DFT results

Ba6CuN2 (C2/m); r2SCAN+rVV10; elastic tensor component C44 11.7 GPa; elastic tensor component C55 8.1 GPa; elastic tensor component C66 11.9 GPa; elastic tensor component C15 -1.7 GPa; elastic tensor component C25 -3.8 GPa; elastic tensor component C35 -4.2 GPa
Ti2Nb5 (I4/mmm); r2SCAN; crystallographic density Dx 7.44 g cm⁻³
LaPd4ZnAl2 (R-3m); r2SCAN; unscreened Drude plasma energy 4.98 eV; minimum unscreened ħω_p over polarizations 4.03 eV; lowest plasmon excitation energy 11.52 eV; −Re(ε)/Im(ε) at a wavelength of 633 nm 1.3; fraction of incident sunlight absorbed by an opaque specimen 31 %; VLT (10 nm film) 42 %
CaHfTi2O7 (P-1), aluminum substitutional on titanium (Al_Ti), Wyckoff site 2i, x = 0.37, y = 0.13, z = 0.75; r2SCAN with HSE06 band edges; zero-phonon line energy E_ZPL for capture of an electron by the defect with charge 0 3.75 eV; reorganization energy for electron capture by the q = 0 defect 1.20 eV; mean phonon energy ħω for electron capture at q = 0 56 meV; lower bound on the Huang–Rhys factor S for electron capture in charge state 0 21.4; peak photon energy emitted if electron capture by the 0 charge state is radiative 2.55 eV